Within r2SCAN, a random alloy of SrZr0.625Sn0.375O3 (I4/mcm) (remark: The cell didn't keep the structure that is given, since the atoms of one kind of site moved 0.33 Å together, so its values are those of a distorted form) is found to have a mean bond length dav(Zr–O) of 2.09 Å and a mean bond length dav(Sn–O) of 2.07 Å.